Calculated properties

Compound & Space group & Case & Functional & Remark & Result \\
\hline
tetragonal AlInCu$_2$S$_4$ & I-4, #82 & Mg$_{Al}$ center & r2SCAN with HSE06 band edges & - & (0/−1) level relative to the valence band maximum 0.16 eV; (0/−1) level's depth below the conduction band minimum 1.91 eV \\
tetragonal Sr$_2$TeF$_2$ & I4/mmm, #139 & F$_{Te}$ center & HSE & - & (+1/0) level relative to the valence band maximum 2.30 eV; (+1/0) level's depth below the conduction band minimum 0.82 eV; (0/−1) level relative to the valence band maximum 2.93 eV; (0/−1) level's depth below the conduction band minimum 0.19 eV \\
bixbyite indium sesquioxide & Ia-3, #206 & Mo$_{In}$-Zn$_{In}$ complex & PBE0 & - & (+2/+1) level relative to the valence band maximum 2.34 eV \\
Mg2(BO3)F & Pnma & B vacancy & r2SCAN with HSE06 band edges & - & (+2/+1) level relative to the valence band maximum 0.38 eV; (+2/+1) level's depth below the conduction band minimum 6.16 eV; (+1/−1) level relative to the valence band maximum 2.54 eV; (+1/−1) level's depth below the conduction band minimum 4.00 eV; (−1/−2) level relative to the valence band maximum 3.24 eV; (−1/−2) level's depth below the conduction band minimum 3.30 eV \\
hexagonal Sr$_3$CoC$_3$N$_3$ & P6$_3$/m, #176 & v$_{C}$ center & r2SCAN with HSE06 band edges & - & (+1/0) level relative to the valence band maximum 0.48 eV; (+1/0) level's depth below the conduction band minimum 1.21 eV; (0/−1) level relative to the valence band maximum 0.84 eV; (0/−1) level's depth below the conduction band minimum 0.85 eV; (−1/−2) level relative to the valence band maximum 1.52 eV; (−1/−2) level's depth below the conduction band minimum 0.17 eV \\
monoclinic hafnium dioxide & P2$_1$/c, #14 & F$_{i}$ center & r²SCAN & the host may rearrange around F_i(0); F_i can rearrange into a lower defect & (0/−1) level relative to the valence band maximum 0.61 eV \\
HfZrO4 & Pc & La on Hf's site next to Ti on Hf's site, an ordered alloy & PBE0 & - & (0/−1) level relative to the valence band maximum 1.19 eV; (−1/−2) level relative to the valence band maximum 4.40 eV; (−2/−3) level relative to the valence band maximum 5.62 eV \\
amorphous Si4O5N2 & - & Te on Si's site, mean over sites & r²SCAN & the same calculation in HSE06 failed its lab check in oxides; a learned potential made the glass & (+2/+1) level relative to the valence band maximum -1.03 eV; (+1/0) level relative to the valence band maximum -0.04 eV; (0/−1) level relative to the valence band maximum 3.08 eV \\
AgGaGeS4 & I-4 & Sb on Ge's site & r2SCAN with HSE06 band edges & - & (+1/0) level relative to the valence band maximum 1.41 eV; (+1/0) level's depth below the conduction band minimum 1.66 eV; (0/−1) level relative to the valence band maximum 1.66 eV; (0/−1) level's depth below the conduction band minimum 1.42 eV \\
GeSb2Te4 & R3m & interstitial Sb & r2SCAN+rVV10 with HSE06 band edges & further charges may be stable & (+3/+2) level relative to the valence band maximum 0.25 eV; (+3/+2) level's depth below the conduction band minimum 0.15 eV; (+2/+1) level relative to the valence band maximum 0.26 eV; (+2/+1) level's depth below the conduction band minimum 0.14 eV; (+1/0) level relative to the valence band maximum 0.40 eV; (+1/0) level's depth below the conduction band minimum 0.00 eV \\
amorphous SiO2 & - & O vacancy, mean over sites & HSE & this method failed its lab check; a learned potential made the glass; HSE06 spreads holes too much in silica & (+2/0) level relative to the valence band maximum 2.56 eV; (+2/0) level's depth below the conduction band minimum 4.93 eV; (0/−2) level relative to the valence band maximum 7.30 eV; (0/−2) level's depth below the conduction band minimum 0.19 eV \\
orthorhombic ZnTmCsTe$_3$ & Cmcm, #63 & F$_{Te}$ center, Wyckoff position 8f (0, 0.38, 0.55) & r2SCAN+rVV10 with HSE06 band edges & 4f levels left out & (+1/−1) level relative to the valence band maximum 1.35 eV; (+1/−1) level's depth below the conduction band minimum 0.74 eV \\
Mg5ZnO6 & C2/m & interstitial O & HSE & - & (+1/0) level relative to the valence band maximum 0.23 eV; (+1/0) level's depth below the conduction band minimum 5.27 eV; (0/−2) level relative to the valence band maximum 4.38 eV; (0/−2) level's depth below the conduction band minimum 1.12 eV \\
orthorhombic ZnSe$_2$O$_5$ (zinc diselenite) & Pbcn, #60 & v$_{O}$ center, 8d site (0.2, 0.21, 0.16) & DD-RSH-CAM & further charges may be stable & (+2/+1) level relative to the valence band maximum 2.22 eV; (+2/+1) level's depth below the conduction band minimum 3.39 eV; (+1/0) level relative to the valence band maximum 2.41 eV; (+1/0) level's depth below the conduction band minimum 3.20 eV \\
orthorhombic MoO$_3$ (molybdic oxide) & Pna2$_1$, #33 & Cl$_{O}$ center, site at 0.25 0.27 0.04, multiplicity 4, Wyckoff letter a & HSE & further charges may be stable & (+1/0) level relative to the valence band maximum 2.71 eV; (+1/0) level's depth below the conduction band minimum 0.36 eV \\
Sr2YTaO6 & P21/c & F on O's site, site 4e at 0.18 0.02 0.27 & r2SCAN with HSE06 band edges & further charges may be stable & (+1/0) level relative to the valence band maximum 4.92 eV; (+1/0) level's depth below the conduction band minimum 0.56 eV \\
AlN (aluminium nitride) & - & B$_{Al}$-Y$_{Al}$ complex & r²SCAN & - & (+1/0) level relative to the valence band maximum 0.38 eV; (0/−1) level relative to the valence band maximum 4.86 eV \\
6H-carborundum & P6$_3$mc, #186 & v$_{C}$ center, 2b site (1/3, 2/3, 0.04) & r2SCAN with HSE06 band edges & - & (−1/−2) level relative to the valence band maximum 2.85 eV; (−1/−2) level's depth below the conduction band minimum 0.06 eV \\
orthorhombic BiMg$_2$O$_6$P & Pnma, #62 & Sn$_{Bi}$ center & DD-RSH-CAM & - & (+1/0) level relative to the valence band maximum 2.50 eV; (+1/0) level's depth below the conduction band minimum 4.06 eV; (0/−1) level relative to the valence band maximum 3.53 eV; (0/−1) level's depth below the conduction band minimum 3.02 eV \\
rhombohedral Lu$_4$Ba$_3$O$_9$ & R32, #155 & Zr$_{Lu}$ center & DD-RSH-CAM & The perfect crystal gains by a distortion that a defect or a carrier set off in another calculation, so it is probably unstable at 0 K, and these numbers are for the undistorted form & (+1/0) level relative to the valence band maximum 5.16 eV; (+1/0) level's depth below the conduction band minimum 0.83 eV \\
cubic ordered GaSb$_{0.25}$As$_{0.75}$ & P-43m, #215 & v$_{Ga}$ center & r2SCAN+rVV10 with HSE06 band edges & further charges may be stable & (+1/−1) level relative to the valence band maximum 0.11 eV; (+1/−1) level's depth below the conduction band minimum 0.72 eV; (−1/−2) level relative to the valence band maximum 0.45 eV; (−1/−2) level's depth below the conduction band minimum 0.38 eV; (−2/−3) level relative to the valence band maximum 0.82 eV; (−2/−3) level's depth below the conduction band minimum 0.01 eV \\
barium tungsten oxide-II & - & Ba$_{i}$ center & HSE & further charges may be stable & (+2/+1) level relative to the valence band maximum 4.07 eV; (+2/+1) level's depth below the conduction band minimum 1.07 eV \\
ferroelectric LN & R3c, #161 & Li$_{i}$ center & DD-RSH-CAM & further charges may be stable & (+1/0) level relative to the valence band maximum 5.04 eV; (+1/0) level's depth below the conduction band minimum 1.17 eV \\
triclinic YPSe$_3$S & P-1, #2 & H$_{i}$ center & r2SCAN+rVV10 with HSE06 band edges & further charges may be stable & (+1/−1) level relative to the valence band maximum 1.54 eV; (+1/−1) level's depth below the conduction band minimum 0.60 eV \\